First-principles data

[r2SCAN+rVV10] rhombohedral cesium lanthanum plutonium telluride (Cs4La3PuTe8) [#166]: average atomic basin volume of cesium from Bader analysis = 41.1 Å3, average atomic basin volume of lanthanum from Bader analysis = 24.0 Å3, average atomic basin volume of plutonium from Bader analysis = 24.1 Å3, average atomic basin volume of tellurium from Bader analysis = 52.0 Å3
[HSE] rhombohedral NdO12Sb5 [#166] (remark: 4f levels left out): calculated smallest valence-to-conduction band separation at the same k-point = 4.91 eV, calculated band gap in the presence of spin-orbit coupling = 4.65 eV
[r²SCAN] tetragonal intermetallic RhIr4 [#87]: modulus of rigidity (G) = 224 GPa, tensile modulus = 556 GPa
[CCSD(T) embedded in RPA+] rocksalt magnesium oxide, vacancy-mediated N diffusion on the O sublattice, q=+1 (remark: this method missed its lab check): 3D migration barrier = 2.50 eV
[r2SCAN+rVV10] rhombohedral AgB2Br8K [#148]: average atomic basin volume of potassium from Bader analysis = 22.6 Å3, average atomic basin volume of silver from Bader analysis = 20.5 Å3, average atomic basin volume of boron from Bader analysis = 4.5 Å3, average atomic basin volume of bromine from Bader analysis = 33.4 Å3
[HSE] trigonal GeNaSbTe3 [#156]: calculated band-gap energy = 1.15 eV
[r²SCAN] rhombohedral silver magnesium fluoride (Ag7MgF12) [#148]: DOS(E_F) = 0.29 per eV per atom
[r²SCAN] monoclinic lithium strontium gallium phosphide (LiSrGaP2) [#12]: convex hull distance ΔE_hull = 59 meV per atom, E_coh per atom = 3.51 eV atom⁻¹, crystallographic density D_x = 3.58 g/cm^3
[vdW-DF2] tetragonal intermetallic MnNi3 (100) surface [#139], 7.0 Å thick layer (remark: not the ground state; doubtful: it includes the strain energy of another functional's geometry): surface energy per unit area = 1.74 J/m²
[r²SCAN] orthorhombic calcium gold tin nitride (Ca4AuSnN2) [#38]: V_zz at the Sn nucleus = 21.0 ×10²¹ V/m², asymmetry parameter of the electric field gradient at Sn = 0.41
[r²SCAN] Sr2YSbO6 [R-3]: average atomic basin volume of strontium from Bader analysis = 16.9 Å3, average atomic basin volume of yttrium from Bader analysis = 11.8 Å3, average atomic basin volume of antimony from Bader analysis = 8.7 Å3, average atomic basin volume of oxygen from Bader analysis = 14.5 Å3
[HSE] orthorhombic thallium vanadium bromide (Tl2VBr5) [#63]: calculated smallest valence-to-conduction band separation at the same k-point = 2.25 eV, calculated band gap in the presence of spin-orbit coupling = 2.18 eV